Computed values

crystal  symmetry  method  result
LiAgO  I4/mmm  r2SCAN meta-GGA  cell volume V 316.3 Å³; number of atoms in the cell 24
TaMo  Fd-3m  OFR2  cell volume V 263.2 Å³; number of formula units Z 8; volume per atom 16.45 Å³